Computed values

Q: What does r2SCAN meta-GGA give for the (013) face of Fe2Pd [Immm]?
A: The vacuum work function is 4.64 eV.

Task: estimate the rVV10 result for Bi2ZnB2O7 [Pba2].
Answer: C33 170 GPa, C44 54.8 GPa and C66 44.4 GPa